| Crystal | Symmetry | Case | Method | Heat of formation [eV atom⁻¹] |
|---|---|---|---|---|
| TiAu2 | I4/mmm | no spin | DFT-r2SCAN | -0.46 |
| Ta₄Nb₄Pt | I4/mmm, no. 139 | - | DFT-r2SCAN | -0.23 |
| Zr₂VSi | P4̄2₁m, no. 113 | - | DFT-r2SCAN | -0.57 |
| SrLaIrO6 | P-31c | - | DFT-r2SCAN | -2.03 |
| Ca₂Ga₇Ge | P4̄m2, no. 115 | - | DFT-r2SCAN | -0.37 |
| Rb₃Mg₂Cl₇ | I4/mmm, no. 139 | - | r2SCAN+rVV10 | -2.31 |
| Cs₂CuNbSe₄ | Fddd, no. 70 | - | vdW-DF3-opt2 | -0.99 |
| CdZnTe₂ | P4̄m2, no. 115 | - | r2SCAN+rVV10 | -0.51 |
| Cu2MgO4 | I41/amd | - | r2SCAN+U | -1.23 |
| Ge₂BSb | I4̄2d, no. 122 | - | DFT-r2SCAN | 0.18 |
| Ba3Ni2O6 | I4/mmm | - | r2SCAN+U | -2.04 |
| Sc₅MgCu₄ | P4/mmm, no. 123 | - | DFT-r2SCAN | -0.22 |